r²SCAN run on Co5Rh (space group C2/m) finished: g(E_F) = 0.86 per eV per atom
r²SCAN run on orthorhombic Dy1 Ga1 (space group #63) finished: g(E_F) = 0.55 per eV per atom
r²SCAN run on CaFe4As12 skutterudite finished: g(E_F) = 0.34 per eV per atom
r²SCAN run on cubic La4 O19 Re6 (space group #197) finished: g(E_F) = 0.086 per eV per atom